Computed values

Ca(BF4)2 in C2/m | r2SCAN shifted to the HSE06 gap | refractive index at long wavelengths 1.34 | electronic permittivity 1.80 | refractive index at 589 nm 1.35 | birefringence at long wavelengths 0.003 | birefringence at 589 nm 0.003 | Abbe number 140 [experimental value: Ca(BF4)2 (Pbca): refractive index = 1.36 (single crystal, at 589 nm, middle principal value), size of the birefringence = 0.002 (single crystal, at 589 nm)]
2H-BaMnO3 in P6_3/mmc | r2SCAN+U shifted to the HSE06 gap | refractive index at long wavelengths 2.16 | electronic permittivity 4.68 | refractive index at 589 nm 2.24 | birefringence at long wavelengths 0.232 | birefringence at 589 nm 0.276 | Abbe number 20
Tl3NdDy2Te6 in C2/m | r2SCAN+rVV10 shifted to the HSE06 gap | refractive index at long wavelengths 3.01 | electronic permittivity 9.09 | refractive index at 589 nm 3.55 | birefringence at long wavelengths 0.050 | birefringence at 589 nm 0.042 | onset of direct absorption at 1 per μm 2.25 eV
Fe2TcBr8 in C2/m | r2SCAN+U+rVV10 shifted to the HSE06 gap | refractive index at long wavelengths 2.27 | electronic permittivity 5.14 | refractive index at 589 nm 2.55 | birefringence at long wavelengths 0.248 | birefringence at 589 nm 0.907 | onset of direct absorption at 1 per μm 1.73 eV